Simulation summary

stannite Ag2ZnSnS4; r2SCAN + SOC (remark: The undoped crystal's own electrons and holes change the coefficient by 10 μV/K or more up to 10¹⁸ per cm³ at 600 K and up to 10¹⁹ at 900 K, and the second set's often at heavier doping and lower temperature too. Those values, of which some even have their sign reversed, hang on the gap, and on giving electrons and holes the same relaxation time. r2SCAN usually makes a gap too narrow. HSE06 gives these bands a gap of 1.34 eV); undoped Seebeck coefficient (a, 600 K) -413 μV/K; undoped Seebeck coefficient (a, 900 K) -275 μV/K; undoped Seebeck coefficient (c, 600 K) -322 μV/K; undoped Seebeck coefficient (c, 900 K) -238 μV/K
hafnium telluride HfTe5 in Cm; r2SCAN+rVV10; bulk modulus 23 GPa